| formula | space group | method | electric field gradient (EFG) Vzz at iron nuclei [×10²¹ V/m²] | (Vxx − Vyy)/Vzz at the Fe site |
|---|---|---|---|---|
| monoclinic C12H9Cl5FeN3P3 | P2_1/m | r2SCAN+rVV10 | 10.6 | 0.31 |